Simulation summary

Compound	Symmetry	Functional	Result
orthorhombic Al8 Cu1 Nb1 Rh2	Cmmm	MACE-MPA-0 (machine-learned potential)	conventional cell volume (24 atoms) 425.0 Å³
vacancy-ordered double perovskite cesium hexaiodotellurate(IV)	-	SCAN	volume of the unit cell 1655 Å³; number of formula units Z 4; volume per atom 45.98 Å³
MnO2	Pnnm	PET-OMat-S (machine-learned potential)	volume of the conventional unit cell (6 atoms) 58.51 Å³; volume per atom 9.751 Å³
TlAlMo2O8	P-3m1	DFT (r2SCAN)	volume of the unit cell (Z = 1) 197.5 Å³
tetragonal Al2 Ca1 Ga2	P4/nmm	hybrid DFT (HSE06)	cell volume (10 atoms) 203.8 Å³
hexagonal Sb1 Sc2 Te1	P6₃/mmc	r2SCAN+rVV10	unit-cell volume (Z = 2) 201.9 Å³
orthorhombic Ge2 Mg1 Se4 Sn1	Cmmm	DFT (PBEsol)	volume of the unit cell (16 atoms) 360.7 Å³
BaPdS6	P-1	hybrid DFT (HSE06)	unit cell volume 241.1 Å³; number of atoms in the cell 8
monoclinic Ru8 Si1	C2/m	DFT (r2SCAN)	unit cell volume (18 atoms) 243.5 Å³
orthorhombic Ba1 Cu1 Sc1 Se1 Te2	Cmc2₁	DFT (r2SCAN)	unit cell volume (Z = 4) 676.6 Å³
orthorhombic Cu6 Pd5 Pt1	Cmmm	DFT (r2SCAN)	unit-cell volume (24 atoms) 318.0 Å³
Cd2HgS3	P3m1	DFT (r2SCAN)	conventional cell volume (6 atoms) 154.1 Å³
orthorhombic Fe2 In1 Sc6	Immm	DFT (r2SCAN)	conventional cell volume (Z = 4) 756.7 Å³
monoclinic C3 V2 W2	C2/m	PET-OMat-S (machine-learned potential)	unit cell volume (14 atoms) 149.5 Å³
orthorhombic Cu2 F1 Nb1 O4	Cmc2₁	DFT (r2SCAN)	unit cell volume 393.0 Å³; number of formula units Z 4; volume per atom 12.28 Å³
monoclinic In5 Sn2	C2/m	DFT (PBEsol)	unit cell volume (Z = 2) 362.5 Å³; volume per atom 25.89 Å³
orthorhombic MnNiSi	-	DFT (r2SCAN)	volume of the conventional unit cell (Z = 4) 143.8 Å³
monoclinic Al1 Ga1 In2 S2 Se1 Te1	Pm	DFT (PBEsol)	unit cell volume (8 atoms) 193.1 Å³; volume per atom 24.13 Å³
LiMo8O12(PO4)8	P-1	r2SCAN+U	volume of the unit cell 825.9 Å³; number of formula units Z 1; volume per atom 13.54 Å³
trigonal Ag2 Ce1 N2	P-3m1	DFT (r2SCAN)	unit cell volume 75.58 Å³; number of formula units Z 1; volume per atom 15.12 Å³
monoclinic Nb2 S9 V1	P2₁/m	r2SCAN+D4	cell volume 453.6 Å³; number of atoms in the cell 24
cubic palladium	Fm-3m	PET-OMAD-S (machine-learned potential)	volume of the unit cell 58.14 Å³; number of atoms in the cell 4
rhombohedral As2 Ge1 Pb1	R3m	DFT (PBEsol)	unit-cell volume (hexagonal axes, Z = 3) 331.1 Å³; volume per atom 27.59 Å³
monoclinic vanadium(IV) oxide	C2/c	r2SCAN+U	conventional cell volume 407.2 Å³; number of formula units Z 12
trigonal Al1 As1 In2 Sb2	P3m1	N12	conventional cell volume (Z = 2) 365.0 Å³
Rb2NaInP2	Ibam	r2SCAN+rVV10	unit cell volume (Z = 4) 686.9 Å³
TiW	P42/mmc	MACE-MPA-0 (machine-learned potential)	conventional cell volume 129.2 Å³; number of atoms in the cell 8; volume per atom 16.15 Å³
ZrMo2N	P4/nmm	DFT (PBEsol)	volume of the unit cell (Z = 2) 109.6 Å³; volume per atom 13.70 Å³
orthorhombic Ca1 Sn1	Cmcm	DFT (r2SCAN)	conventional cell volume 243.3 Å³; number of atoms in the cell 8
NiAuSn2	Pmmn	SevenNet-l3i5 (machine-learned potential)	unit cell volume 165.8 Å³; number of atoms in the cell 8
Li3La5Ti6Nb2O26	P2	r2SCANh	volume of the unit cell 517.4 Å³; number of atoms in the cell 42
rhombohedral Si9 Sn1	R3m	hybrid DFT (HSE06)	unit cell volume (hexagonal axes, 30 atoms) 641.8 Å³